First-principles data

Formula & Symmetry & Functional & Result \\
\hline
C18H19BrO2 & P21 & r2SCAN+rVV10 & electric field gradient (EFG) V$_{zz}$ at bromine nuclei 72.5 ×10²¹ V/m²; η$_Q$(Br) 0.03; size of the Br NMR quadrupolar coupling C$_Q$ 541 MHz; highest NQR transition frequency for Br 271 MHz \\
Ca$_2$NiP$_2$ & C2/m, No. 12 & r²SCAN & electric field gradient (EFG) V$_{zz}$ at nickel nuclei -4.09 ×10²¹ V/m²; η$_Q$(Ni) 0.29; size of the Ni NMR quadrupolar coupling C$_Q$ 16.0 MHz; highest NQR transition frequency for Ni 8.13 MHz \\
Sr$_2$CaMg & P4mm, No. 99 & r²SCAN & electric field gradient (EFG) V$_{zz}$ at calcium nuclei 0.66 ×10²¹ V/m²; η$_Q$(Ca) 0.00; size of the Ca NMR quadrupolar coupling C$_Q$ 0.655 MHz; highest NQR transition frequency for Ca 0.140 MHz; electric field gradient (EFG) V$_{zz}$ at magnesium nuclei 0.13 ×10²¹ V/m²; η$_Q$(Mg) 0.00 \\
V$_3$Ru$_4$Cu & R$\bar{3}$m, No. 166 & r²SCAN & electric field gradient (EFG) V$_{zz}$ at copper nuclei -0.36 ×10²¹ V/m²; η$_Q$(Cu) 0.00; size of the Cu NMR quadrupolar coupling C$_Q$ 1.94 MHz; highest NQR transition frequency for Cu 0.969 MHz \\
CaSn$_5$Br$_{12}$ & C2/m, No. 12 & r2SCAN+rVV10 & electric field gradient (EFG) V$_{zz}$ at calcium nuclei 0.61 ×10²¹ V/m²; η$_Q$(Ca) 0.01; size of the Ca NMR quadrupolar coupling C$_Q$ 0.599 MHz; highest NQR transition frequency for Ca 0.128 MHz \\
CaBi3Se6 & P21/m & r2SCAN+rVV10 & electric field gradient (EFG) V$_{zz}$ at calcium nuclei 0.54 ×10²¹ V/m²; η$_Q$(Ca) 0.80; size of the Ca NMR quadrupolar coupling C$_Q$ 0.533 MHz; highest NQR transition frequency for Ca 0.107 MHz \\
AgGaAl14 & Amm2 & r²SCAN & electric field gradient (EFG) V$_{zz}$ at gallium nuclei 2.07 ×10²¹ V/m²; η$_Q$(Ga) 0.31; size of the Ga NMR quadrupolar coupling C$_Q$ 8.57 MHz; highest NQR transition frequency for Ga 4.35 MHz \\
Sr2Pt6BP & R-3m & r²SCAN & electric field gradient (EFG) V$_{zz}$ at strontium nuclei -0.35 ×10²¹ V/m²; η$_Q$(Sr) 0.00; size of the Sr NMR quadrupolar coupling C$_Q$ 2.62 MHz; highest NQR transition frequency for Sr 0.436 MHz; electric field gradient (EFG) V$_{zz}$ at boron nuclei 0.20 ×10²¹ V/m²; η$_Q$(B) 0.00 \\